Formula, Space group, Theory, "Constant-volume specific heat (Cv, 298 K) [J/(g K)]"
cubic Cs₂Po, Fm3̄m, r2SCAN+rVV10, 0.157
triclinic Ag₂BaS₃SnTe, P1, r2SCAN+rVV10, 0.272
monoclinic Ag₃F₇Ge, Cm, r2SCAN meta-GGA, 0.446
scheelite-type NaTcO4, I41/a, r2SCAN meta-GGA, 0.611
rhombohedral CdInSbTe, R3m, r2SCAN+rVV10, 0.203
Zn4B6O13, I-43m, r2SCAN meta-GGA, 0.596
monoclinic tin hypothiodiphosphate, Pc, r2SCAN+rVV10, 0.440
defect chalcopyrite magnesium gallium selenide, -, r2SCAN+rVV10, 0.340
IrSb3, Im-3, r2SCAN meta-GGA, 0.171
monoclinic Ag₂F₇Sn, C2/c, r2SCAN meta-GGA, 0.464
monoclinic CoLi₂S₄Sn, Pc, r2SCAN meta-GGA, 0.548
tetragonal Ag₂CdSiTe₄, I4̄2m, r2SCAN+rVV10, 0.220
α-chromic oxide, -, r2SCAN+U, 0.576
orthorhombic H₂O₄Se, P2₁2₁2₁, r2SCAN+rVV10, 0.682
monoclinic Cl₃FeRb, C2/c, r2SCAN+U, 0.482
tetragonal AlGaSrTe₄, P4/nbm, r2SCAN+rVV10, 0.240